First-principles data

Formula, Symmetry, Method, Result
C6H6ClN, P21/c, r2SCAN+rVV10, energy above hull 283 meV/atom; cohesive energy 4.81 eV/atom; density 1.49 g/cm³
Ba2ScOsO6, Fm-3m, r2SCAN, energy above hull 0.0 meV/atom; cohesive energy 6.12 eV/atom; density 7.41 g/cm³; formation energy with spin-orbit coupling -2.792 eV/atom